Calculated properties

crystal, space group, theory, remark, magnetic moment [μB/atom]
gold(III) phosphate (AuPO₄), No. 15, DFT-HSE06, -, 0.00
CeAgAl₃, No. 107, DFT-r2SCAN, the magnetic order is undecided, 0.00
Au3RhCl6, R-3, DFT-r2SCAN, -, 0.00
CaLu₂Se₄, No. 141, r2SCAN+rVV10, -, 0.00
ZrTa₂Tc₂Os, No. 156, DFT-r2SCAN, -, 0.00
BeHBO₃, No. 4, DFT-PBE, -, 0.00
Rb₂Zn₂W₃O₁₂, No. 146, DFT-r2SCAN, -, 0.00
LaReSi, No. 129, DFT-PBE, -, 0.00